{"formula": "Co1 Ga1 Hf1 Ru1", "sg": "#216", "xc": "revTPSS", "cell volume (16 atoms) [Å³]": 224.7, "volume per atom [Å³]": 14.04}
{"formula": "indium(I) chloride", "sg": "#225", "xc": "r2SCAN", "cell volume V (Z = 4) [Å³]": 259.8, "volume per atom [Å³]": 32.48}